Calculated properties

compound & symmetry & functional & result \\
\hline
LiZn2InS4 & I-42m & a calculation of effective masses (r2SCAN on HSE06's structure, without spin-orbit coupling) & hole mass in the lightest direction 0.94 mₑ; hole mass in the heaviest direction 0.97 mₑ; holes' distance to the next band at their edge 0.00 eV; electrons' least distance to the next band, among the states near their edge 1.25 eV; holes' least distance to the next band, among the states near their edge 0.00 eV; mean mass of the heavier carrier in r2SCAN 0.95 mₑ \\
Na2GeTeO6 & No. 146 & a calculation of effective masses (r2SCAN on HSE06's structure, without spin-orbit coupling) & hole mass in the lightest direction 13.66 mₑ; hole mass in the heaviest direction 34.36 mₑ; holes' distance to the next band at their edge 0.16 eV; least vertical distance from the electrons' band to the next, near its edge, in r2SCAN 3.21 eV; holes' least distance to the next band, among the states near their edge 0.01 eV \\
Th2N2Se & No. 164 & a calculation of effective masses (r2SCAN on HSE06's structure, without spin-orbit coupling) & hole mass in the lightest direction 0.66 mₑ; hole mass in the heaviest direction 43.01 mₑ; holes' distance to the next band at their edge 1.69 eV; electrons' least distance to the next band, among the states near their edge 1.76 eV; holes' least distance to the next band, among the states near their edge 0.65 eV \\
GaSbO4 & P21/c & a calculation of effective masses (r2SCAN on HSE06's structure, without spin-orbit coupling) & hole mass in the lightest direction 1.32 mₑ; hole mass in the heaviest direction 2.08 mₑ; holes' distance to the next band at their edge 0.61 eV; least vertical distance from the electrons' band to the next, near its edge, in r2SCAN 4.01 eV; holes' least distance to the next band, among the states near their edge 0.49 eV \\